MgPaUO6 [P-31c] / r2SCAN meta-GGA / mean Bader charge on magnesium atoms: 1.76 e / mean Bader charge on protactinium atoms: 3.04 e / mean Bader charge on uranium atoms: 2.80 e / mean Bader charge on oxygen atoms: -1.27 e